Calculated properties

r2SCAN+rVV10 with HSE06 band edges predicts that a Fdd2 TiP$_2$S$_6$(110)/R$\bar{3}$m ScAlCO(01$\bar{1}$2) junction has a valence-band offset (TiP$_2$S$_6$ minus ScAlCO) of -1.61 eV and a conduction-band offset (TiP$_2$S$_6$ minus ScAlCO) of -0.45 eV.

DFT-r2SCAN gives Mg$_4$TaPt$_5$ (space group P4/mmm) a maximum ρλ over the transport axes of 14.6 ×10⁻¹⁶ Ω m².

MS-PBEl gives Al2STe2 (space group I41md) (remark: doubtful) a direction-averaged hole mass m$_h$ (harmonic mean) of 0.387 m0.

DFT-r2SCAN predicts that Sc3Mg2Ag4 (space group P-3m1) has a mean Bader atomic volume of scandium of 13.5 Å^3, a mean Bader atomic volume of magnesium of 7.0 Å^3 and a mean Bader atomic volume of silver of 30.5 Å^3.

r2SCAN+rVV10 predicts that C12H12O7 (space group P-1) has an average net Bader charge per C atom of 0.52 e, an average net Bader charge per H atom of 0.18 e and an average net Bader charge per O atom of -1.21 e.

r2SCAN+rVV10 with HSE06 band edges predicts that a Mo vacancy defect (Vac$_{\mathrm{Mo}}$) in 3R-MoSeS (remark: further charges may be stable) has a (0/-1) defect level above the top of the valence band of 0.35 eV, a (0/-1) defect level below the bottom of the conduction band of 1.02 eV, a (-1/-2) defect level above the top of the valence band of 0.76 eV, a (-1/-2) defect level below the bottom of the conduction band of 0.61 eV, a (-2/-3) defect level above the top of the valence band of 1.15 eV and a (-2/-3) defect level below the bottom of the conduction band of 0.22 eV.

r2SCAN+rVV10 predicts that the 121Sb Mössbauer parameters of K$_2$LiLuSb$_2$ (space group Ibam) has an isomer shift (IS) at the Sb site relative to InSb of 1.34 mm/s, a Sb Mössbauer quadrupole coupling constant e²qQ of -4.48 mm/s, a V$_{zz}$(Sb) of 10.2 ×10²¹ V/m² and a Sb-site field-gradient asymmetry parameter of 0.11.

DFT-r2SCAN predicts that non-crystalline Fe$_{45}$Co$_{28}$Ta$_{12}$B$_{15}$ (at.%) (remark: a learned potential made the glass) has a material density of 9.54 g/cc.

DFT-r2SCAN predicts that LaNiRhSbP (space group P4/nmm) has an avg. Im ε$_{inter}$ for λ from 800 to 2500 nm of 26.

SCAN predicts that Ba$_2$SrPbTe$_4$ (space group P2/m) (remark: doubtful) has an electron band mass of 0.41 m0.

DFT-r2SCAN predicts that amorphous Fe53Co36Nb11 (remark: a learned potential made the glass; some cells are partly ordered) has a c$_v$ (harmonic, 100 K) of 0.227 J/g·K, a c$_v$ (harmonic, 150 K) of 0.305 J/g·K, a c$_v$ (harmonic, 200 K) of 0.344 J/g·K, a c$_v$ (harmonic, 250 K) of 0.365 J/g·K, a c$_v$ (harmonic, 300 K) of 0.377 J/g·K and a c$_v$ (harmonic, 400 K) of 0.390 J/g·K.

DFT-r2SCAN gives the inner-shell 2p electrons of Mn atoms in D019 Mn$_3$Sn (reference: ferromagnetic MnP, in space group 62) a binding energy with respect to E$_F$ of 638.44 eV, a shift in binding energy of -0.26 eV, an initial-state shift of -0.46 eV and a relaxation contribution to the binding energy shift of 0.20 eV.

r2SCAN+rVV10 predicts that Mo$_3$Te$_2$Se$_4$ (space group P$\bar{6}$m2) has an electron band mass of 0.75 m0.

r2SCAN+U+rVV10 predicts that AgMn$_2$Cl$_8$ (space group P$\bar{1}$) has an energy above the convex hull of 45 meV/atom and a D$_{calc}$ of 3.20 g/cc.

DFT-PBEsol gives Sc2RuFe (space group P4/mmm) an electronic density of states near the Fermi level (within about 0.2 eV) of 1.171 states/eV per atom, a spin polarisation in the vicinity of the Fermi level of -52.89 %, a shear modulus (VRH average) of 53.13 GPa, an E$_{VRH}$ of 136.5 GPa, an elastic stiffness constant C$_{11}$ of 175.3 GPa and an elastic stiffness constant C$_{12}$ of 63.62 GPa.

DFT-r2SCAN predicts that CdSO₄ (space group Cmcm, no. 63) (at a temperature of 300 K) has a median heat-carrier speed in the most thermally conductive direction of 2.1 km s⁻¹.